CsSbCl3 (Pm-3m); r²SCAN+rVV10; total spin moment: 0.00 μB per formula unit
Pa3Pd7P4 (C2/m); r2SCAN meta-GGA; total spin moment: 0.85 μB per formula unit
WPt2Co (Cmcm); HSE06 hybrid DFT (remark: another spin order may be lower); total spin moment: 2.83 μB per formula unit
CaZnSiO4 (Pnma); HSEsol; total spin moment: 0.00 μB per formula unit
C15 LaMg2 (Fd-3m); r2SCAN meta-GGA; total spin moment: 0.00 μB per formula unit
Rb3Au2Cl (P-3m1); r2SCAN meta-GGA; total spin moment: 0.00 μB per formula unit
Sr2AuSi3 (Fmmm); r2SCAN meta-GGA; total spin moment: 0.00 μB per formula unit
Mn2FeAsO7 (Cm); PBE+U (remark: another spin order may be lower); total spin moment: 13.00 μB per formula unit